First-principles data

vanadium oxydifluoride (P21/c) by r2SCAN+U -> closest V–O contact distance 1.61 Å, closest V–F contact distance 1.93 Å
C10H12ClNO3S (P-1) by r2SCAN+rVV10 -> closest H–N contact distance 1.02 Å, closest C–H contact distance 1.08 Å, closest C–O contact distance 1.21 Å, nearest-neighbour spacing d(C–C) 1.39 Å, closest O–S contact distance 1.43 Å, closest C–Cl contact distance 1.73 Å
Y3Ru3InGa8 (Pm-3m) by r2SCAN -> closest Ru–Ga contact distance 2.66 Å, closest Y–Ga contact distance 2.97 Å, closest Y–In contact distance 3.21 Å
Tl2Ba2USe6 (C2/m) by r2SCAN+rVV10 -> closest U–Se contact distance 2.69 Å, closest Tl–Se contact distance 3.13 Å, closest Ba–Se contact distance 3.23 Å
Sr2Al2Br (R-3m) by r2SCAN+rVV10 -> nearest-neighbour spacing d(Al–Al) 2.60 Å, closest Sr–Br contact distance 3.33 Å
Ba3Ag2Ga9 (Immm) by r2SCAN -> nearest-neighbour spacing d(Ga–Ga) 2.67 Å, closest Ag–Ga contact distance 2.76 Å, closest Ba–Ga contact distance 3.31 Å
Mg5Se4S (Immm) by r2SCAN -> closest Mg–S contact distance 2.64 Å, closest Mg–Se contact distance 2.70 Å
Sr2SnSi2 (Cmmm) by r2SCAN -> nearest-neighbour spacing d(Si–Si) 2.38 Å, closest Sn–Si contact distance 3.01 Å, closest Sr–Si contact distance 3.25 Å
lanthanum ditelluride (Immm) by r2SCAN+rVV10 -> nearest-neighbour spacing d(Te–Te) 2.77 Å, closest La–Te contact distance 3.16 Å
La4CSeS2 (P2/m) by r2SCAN+rVV10 -> closest La–C contact distance 2.74 Å, closest La–S contact distance 2.89 Å, closest La–Se contact distance 2.98 Å
Sc3Mg (P4/mmm) by r2SCAN -> closest Sc–Mg contact distance 3.20 Å, nearest-neighbour spacing d(Sc–Sc) 3.25 Å
RbCeCo2Cl8 (R-3) by r2SCAN+U+rVV10 -> closest Co–Cl contact distance 2.20 Å, closest Ce–Cl contact distance 2.77 Å, closest Rb–Cl contact distance 3.60 Å
CuAg2In4 (C2/m) by r2SCAN -> closest Cu–In contact distance 2.66 Å, closest Cu–Ag contact distance 2.72 Å
TlMg4Mn6O15 (R32) by r2SCAN+U -> closest Mn–O contact distance 1.91 Å, closest Mg–O contact distance 2.08 Å, closest Tl–O contact distance 3.14 Å
SrFe2B6 (Immm) by r2SCAN -> nearest-neighbour spacing d(B–B) 1.76 Å, closest Fe–B contact distance 2.13 Å, closest Sr–B contact distance 2.85 Å
RbK3Na2Br6 (C2/m) by r2SCAN+rVV10 -> closest Na–Br contact distance 3.00 Å, closest K–Br contact distance 3.14 Å, closest Rb–Br contact distance 3.28 Å
Rb3DyTa2O8 (P-3m1) by r2SCAN -> closest Ta–O contact distance 1.80 Å, closest Dy–O contact distance 2.27 Å, closest Rb–O contact distance 2.64 Å
Sr3Co2Sn7 (Cmmm) by r2SCAN -> closest Co–Sn contact distance 2.51 Å, closest Sr–Sn contact distance 3.32 Å
Tl2RhF8 (C2/m) by r2SCAN -> closest Rh–F contact distance 1.95 Å, closest Tl–F contact distance 2.23 Å
Rb2SrGeBr6 (P21/c) by r2SCAN+rVV10 -> closest Ge–Br contact distance 2.79 Å, closest Sr–Br contact distance 3.00 Å, closest Rb–Br contact distance 3.40 Å
Na3Sr2TaS6 (C2/m) by r2SCAN -> closest Ta–S contact distance 2.47 Å, closest Na–S contact distance 2.82 Å, closest Sr–S contact distance 2.92 Å
Ca6Pd5Zn (Immm) by r2SCAN -> closest Ca–Pd contact distance 3.02 Å, closest Ca–Zn contact distance 3.10 Å
SrSbS3 (Pnma) by r2SCAN -> closest Sb–S contact distance 2.47 Å, closest Sr–S contact distance 3.09 Å
Cs3InP2 (P-1) by r2SCAN+rVV10 -> closest In–P contact distance 2.42 Å, closest Cs–P contact distance 3.38 Å